Computed values

[r²SCAN] ZrNi2Zn (Fm-3m): bulk modulus = 160 GPa
[GGA-PBEsol] reidite (zirconium orthosilicate): bulk modulus = 244 GPa [measured: ZrSiO4 (zircon, I41/amd): bulk modulus = 223.9 GPa (298 K, adiabatic)]